Calculations on Po₅Tl₂ (C2/m, No. 12) with r²SCAN+rVV10 yield a principal EFG component Vzz at the Tl site of 8.09 ×10²¹ V/m² and an asymmetry parameter η of the Tl EFG tensor of 0.63.
With r²SCAN+rVV10, we obtain for Pm-3m VTc(100) on Pnma LaAsTe(101) (remark: this method failed a lab check: work of separation) a work of separation of 2.44 J/m^2.